At the r2SCAN+U and HSE06 level, Ni₂FeGeO₆ (P1, #1) shows a largest thickness-shear coupling k² of 10.8 %, a maximum effective transverse piezoelectric stress constant of a clamped thin film of 1.30 C/m2 and an energy-harvesting figure of merit FOM_max of 13.2 GPa.
At the r2SCAN+U and HSE06 level, Ba₆Mn₅O₁₅ (R32, #155) shows a largest thickness-shear coupling k² of 1.0 %, a maximum effective transverse piezoelectric stress constant of a clamped thin film of 0.36 C/m2 and an energy-harvesting figure of merit FOM_max of 0.98 GPa.
At the r²SCAN level, ZrOSe (P2₁3, #198) shows a largest thickness-shear coupling k² of 1.1 %, a maximum effective transverse piezoelectric stress constant of a clamped thin film of 0.39 C/m2 and an energy-harvesting figure of merit FOM_max of 0.89 GPa.
At the r²SCAN level, half-Heusler VCoSn shows a largest thickness-shear coupling k² of 28.6 %, a maximum effective transverse piezoelectric stress constant of a clamped thin film of 4.07 C/m2 and an energy-harvesting figure of merit FOM_max of 36.3 GPa.